formula, symmetry, theory, CIE L*, CIE a*, CIELAB b*, C* value in CIELAB color space
Zr2NiIr, "P2_1/m, no. 11", r2SCAN, 79, -1, 6, 6
BiTh2N2, "I4/mmm, no. 139", r2SCAN, 53, -3, -15, 16
dhcp Gd, -, r2SCAN, 76, -1, 1, 2
La2NiSi3, "Fmmm, no. 69", r2SCAN, 74, 2, 2, 2
HfTaNi6, "P-6m2, no. 187", r2SCAN, 81, -1, -4, 4
BaPdP2, "Amm2, no. 38", r2SCAN+rVV10, 64, -5, 5, 7
Ti4TaC4, "I4/m, no. 87", r2SCAN, 77, 2, 8, 8
Ba2Cu2Ga, "Immm, no. 71", r2SCAN, 79, -3, 9, 10
Sr2Pt6BP, "R-3m, no. 166", r2SCAN, 78, 2, 2, 3
ordered YSe0.25S0.75, "Pm-3m, no. 221", r2SCAN, 89, -5, 36, 36
CoRuAlSi, "Pmmm, no. 47", r2SCAN, 75, -2, 0.00, 2
FeB-type HfSi, "Pnma, no. 62", r2SCAN, 76, 2, 6, 6
SrCaPdAg, "Amm2, no. 38", r2SCAN, 81, 1, 9, 9
TiRhIn, "P-62m, no. 189", r2SCAN, 80, 1, 4, 4
RhPtCuZn, F-43m, r2SCAN, 80, 1, 1, 2
Hf2MnB2, "P4/mbm, no. 127", r2SCAN, 76, -1, -4, 4
CuAuSn3, "P-1, no. 2", r2SCAN, 91, 1, 1, 2
ordered Mg0.25Zn0.75, "Pmmn, no. 59", r2SCAN, 91, 1, -1, 1
MgTaB4, "Immm, no. 71", r2SCAN, 75, 1, 4, 4
NbMn4Ru, "F-43m, no. 216", r2SCAN, 83, 0.00, 2, 2
Ti5PdZn2, "I4/mmm, no. 139", r2SCAN, 76, 5, -1, 5
PtCu2Au, "P4/mmm, no. 123", r2SCAN, 83, 1, 6, 6
In2SnSe4, "C2/m, no. 12", r2SCAN+rVV10, 67, -1, -3, 3
Au3Ge2Bi2, "C2/m, no. 12", r2SCAN+rVV10, 86, 1, 5, 5
Sc2PdSi3, "P6/mmm, no. 191", r2SCAN, 77, -2, 5, 6
pyrite-type PtBi2, "Pa-3, no. 205", r2SCAN+rVV10, 84, 0.00, -2, 2
Ca3Ga9Al2, Immm, r2SCAN, 85, 0.00, -1, 1
Pt2CuSn, "Pmmn, no. 59", r2SCAN, 76, 2, 6, 6
BaSnAsO, "P6_3mc, no. 186", r2SCAN+rVV10, 63, -5, 4, 6
IrGe2, Cmce, r2SCAN, 72, 4, 2, 5
ScZn11Si, C2/m, r2SCAN, 87, -1, -1, 1
Ni2Cu2Zn7, "Imm2, no. 44", r2SCAN, 82, 5, 3, 5